Computed values

Formula	Space group	System	Functional	Remark	Result
Tl2VCl5F	I4mm	-	HSE06	-	sizes of the largest moments within atomic spheres (V) 0.76 μB
ordered Mg$_{0.25}$Cd$_{0.75}$Se	P$\bar{4}$3m	Cd$_{\mathrm{Se}}$, Δμ at the growth limit of lowest defect ΔH$_{f}$	r2SCAN+rVV10 with HSE06 band edges	-	formation energy with Fermi level at valence band top (charge +2) -0.25 eV
Ti$_{2}$SbN	P6$_{3}$/mmc	-	r²SCAN	-	formation energy -1.15 eV/atom
VNi$_{14}$As	P4/mmm	-	r²SCAN	-	mean Bader charge (V) 1.12 e; mean Bader charge (Ni) -0.07 e; mean Bader charge (As) -0.16 e
PtBr	R$\bar{3}$m	-	r2SCAN+rVV10	-	electrons per atom (filled shells, Pt 5d) 8.7; band centre from the valence band top (filled shells, Pt 5d) -3.04 eV; electrons per atom (filled shells, Br 4p) 5.2; band centre from the valence band top (filled shells, Br 4p) -4.21 eV
Sc$_{4}$PdGa$_{2}$Al	R$\bar{3}$m	-	r²SCAN	-	states at the Fermi level per eV per atom of its element (Sc 3d) 0.68; states at the Fermi level per eV per atom of its element (Pd 4d) 0.31; states at the Fermi level per eV per atom of its element (Ga 4s) 0.031; states at the Fermi level per eV per atom of its element (Ga 4p) 0.19; states at the Fermi level per eV per atom of its element (Al 3p) 0.29
ScPtP	Pnma	-	r²SCAN	-	sunlight absorbed by an opaque piece 52 %; daylight through a 10 nm film 20 %; width of hyperbolic range 0.00 eV; mean interband ε2 from 800 to 2500 nm 16
amorphous W57B31Mo12	-	-	r²SCAN	a learned potential made the glass; this method failed its lab check	total thermal conductivity (600 K) 10.1 W/(m K)